First-principles data

compound; symmetry; case; functional; remark; formation energy ΔE_f with the Fermi level at the center of the bandgap [eV]
4H-silicon carbide; -; Y substituting for C (Y_{C}), site 2a at 0 0 0.19, in the growth that favours it most; r2SCAN with HSE06 band edges; further charges may be stable; 10.50
Cu2In2Te3S; C2, No. 5; Te-on-S antisite (Te_{S}), in the growth that favours it most; r2SCAN+rVV10 with HSE06 band edges; -; -0.02
YP5; P21/m; Si on P's site, site 4f at 0.38 0.59 0.05, in the growth that favours it most; r2SCAN with HSE06 band edges; -; 1.47
Ba2Si5N8; Pmn2_1, No. 31; H interstitial (H_{i}), in the growth that favours it most; r2SCAN with HSE06 band edges; -; 1.64
BaLa2ZnS5 (barium lanthanum zinc sulfide); I4/mcm, No. 140; vanadium substituting for Zn, in the growth that favours it most; r2SCAN with HSE06 band edges; further charges may be stable; 0.37
La2S3; Pnma; interstitial Li, in the growth that favours it most; r2SCAN+rVV10 with HSE06 band edges; Its formation energy is below zero at every Fermi level, so either the crystal takes up this defect in bulk, or a competing phase that would limit it isn't listed; -1.24
AgCuInGaTe4; I-4, No. 82; H interstitial (H_{i}), in the growth that favours it most; r2SCAN+rVV10 with HSE06 band edges; -; 1.88
Ba3MgNb2O9 (barium magnesium niobate); P-3m1, No. 164; Mg-on-Ba antisite (Mg_{Ba}), site 2d at 1/3 2/3 0.33, in the growth that favours it most; r2SCAN with HSE06 band edges; further charges may be stable; 1.96